Simulation summary

Calculations on SrMg₂Zr₃N₆ (No. 12) with LDA yield a unit cell volume of 292.2 Å³ and a number of formula units Z of 2.
With PBEsol, we obtain for Ti₃TaNb₂W₃Al₃ (No. 44) a unit cell volume (24 atoms) of 386.0 Å³ and a volume per atom of 16.08 Å³.
With r²SCAN+SOC, we obtain for NbVMo (P3m1) a unit cell volume of 46.83 Å³, a number of atoms in the cell of 3 and a volume per atom of 15.61 Å³.
Calculations on Cd₅(BO₃)₃F (No. 8) with r²SCAN yield a unit cell volume of 432.0 Å³ and a number of formula units Z of 2.
Calculations on W₂RuPt (No. 123) with r²SCAN yield a unit cell volume of 59.74 Å³ and a number of atoms in the cell of 4.
Calculations on SrMn3InAl7Te16 (P1) with r²SCAN yield a unit cell volume (28 atoms) of 941.6 Å³.
Calculations on NdMo₂O₇ (No. 136) with r²SCAN yield a unit cell volume of 513.6 Å³ and a number of atoms in the cell of 40.
Calculations on Rb2Au2I5Cl (Cm) with PET-OMat-S (machine-learned potential) yield a unit cell volume of 858.3 Å³, a number of formula units Z of 2 and a volume per atom of 42.91 Å³.
With PBE, we obtain for CdZnPbO₄ (No. 51) a unit cell volume of 197.8 Å³ and a number of formula units Z of 2.
Calculations on Mg₃TiO₅ (No. 166) with r²SCAN+rVV10 yield a unit cell volume (hexagonal axes) of 2203 Å³, a number of formula units Z of 24 and a volume per atom of 10.20 Å³.
Calculations on VCo₃Ni₃ (No. 176) with PBEsol yield a unit cell volume (Z = 2) of 148.3 Å³.
Calculations on Rb2Na2PuSe4 (C2/m) with r²SCAN+rVV10 yield a unit cell volume (18 atoms) of 539.1 Å³ and a volume per atom of 29.95 Å³.
Calculations on orthorhombic tridymite (SiO2) (C2221) with r²SCAN yield a unit cell volume of 357.7 Å³ and a number of atoms in the cell of 24.
With r²SCAN, we obtain for MnPtNi2N (P4/mmm) (remark: doubtful) a unit cell volume (5 atoms) of 56.24 Å³ and a volume per atom of 11.25 Å³.
Calculations on Li₄FeN₂ (No. 2) with r²SCAN yield a unit cell volume (Z = 2) of 167.7 Å³.
Calculations on BaSrSF₂ (No. 156) with HSE06 yield a unit cell volume of 114.4 Å³ and a number of formula units Z of 1.
With SevenNet-l3i5 (machine-learned potential), we obtain for NiSn₂ (No. 225) a unit cell volume of 251.0 Å³ and a number of formula units Z of 4.
Calculations on Ti₂MoGa (No. 123) with PBEsol yield a unit cell volume of 61.37 Å³, a number of formula units Z of 1 and a volume per atom of 15.34 Å³.
With PET-MAD-S 1.6 (machine-learned potential), we obtain for Zr₂Pd₂InP (No. 122) a unit cell volume (24 atoms) of 475.5 Å³.
Calculations on Pb2CdF6 (P-62m) with r²SCAN yield a unit cell volume of 126.5 Å³ and a number of formula units Z of 1.
With MACE-MPA-0 (machine-learned potential), we obtain for LiIr₂CuO₆ (No. 146) a unit cell volume (hexagonal axes) of 308.0 Å³ and a number of formula units Z of 3.
With PBE, we obtain for L12 TiCo₃ (No. 221) a unit cell volume (Z = 1) of 46.72 Å³.
With r²SCAN+rVV10, we obtain for InBiPo (Pnma) a unit cell volume (Z = 4) of 432.5 Å³.
Calculations on ZrTaNb2N4 (P3m1) with rVV10 yield a unit cell volume (Z = 1) of 91.53 Å³.